First-principles data

When AlAsSe (P21/m) is calculated with rev-vdW-DF2, the unit cell volume is 158.5 Å³ and the number of atoms in the cell is 6.
When Sc<sub>2</sub>CuGa<sub>3</sub> (Pmm2, #25) is calculated with r2SCAN meta-GGA, the unit cell volume (6 atoms) is 102.0 Å³.